{"formula": "B2O5SrZn", "sg": "C2, monoclinic", "case": "(201)-oriented surface", "xc": "r²SCAN", "surface energy σ [J/m^2]": 0.81}